Calculated properties

We ran DFT-r2SCAN on Sc8As3Se4 (C2/m, no. 12) and found that its plasma energy is 2.83 eV, its root-mean-square Fermi velocity is 3.75 ×10⁵ m/s, its electrical resistivity times electron MFP is 25.5 ×10⁻¹⁶ Ω m², its smallest intraband plasma frequency is 2.64 eV, its largest principal plasma frequency is 3.05 eV and its ρλ product along the best axis is 23.0 ×10⁻¹⁶ Ω m².
When Sc2SeBr2 (R-3m) is calculated with r2SCAN+rVV10, the plasma energy is 3.11 eV, the root-mean-square Fermi velocity is 4.24 ×10⁵ m/s, the electrical resistivity times electron MFP is 24.5 ×10⁻¹⁶ Ω m², the smallest intraband plasma frequency is 0.34 eV, the largest principal plasma frequency is 3.81 eV and the ρλ product along the best axis is 16.4 ×10⁻¹⁶ Ω m².
When Y3Mg7 (C2/m, no. 12) is calculated with DFT-r2SCAN, the plasma energy is 3.04 eV, the root-mean-square Fermi velocity is 3.80 ×10⁵ m/s, the electrical resistivity times electron MFP is 22.3 ×10⁻¹⁶ Ω m², the smallest intraband plasma frequency is 2.51 eV, the largest principal plasma frequency is 3.43 eV and the ρλ product along the best axis is 18.6 ×10⁻¹⁶ Ω m².
We ran DFT-r2SCAN on AgIn2Ga9 (P4/mmm, no. 123) and found that its plasma energy is 8.10 eV, its root-mean-square Fermi velocity is 11.2 ×10⁵ m/s, its electrical resistivity times electron MFP is 8.77 ×10⁻¹⁶ Ω m², its smallest intraband plasma frequency is 6.79 eV, its largest principal plasma frequency is 8.68 eV and its ρλ product along the best axis is 7.82 ×10⁻¹⁶ Ω m².